Calculated properties

LiBaSn$_{3}$ in I$\bar{4}$m2
functional: r2SCAN meta-GGA
ΔH$_{f}$: -0.50 eV atom⁻¹

CuZn$_{4}$P$_{3}$ in Cm
functional: r2SCAN meta-GGA
ΔH$_{f}$: -0.19 eV atom⁻¹

Fe$_{2}$O$_{2}$Br in Immm
functional: r2SCAN+rVV10
ΔH$_{f}$: -1.25 eV atom⁻¹

LiZn$_{4}$Sb$_{3}$ in R$\bar{3}$m
functional: DFT (PBE)
ΔH$_{f}$: -0.10 eV atom⁻¹